At the r2SCAN+rVV10 level, triclinic C26H30Co2N16O6 [P-1, No. 2] shows a spontaneous magnetization of 0.091 T.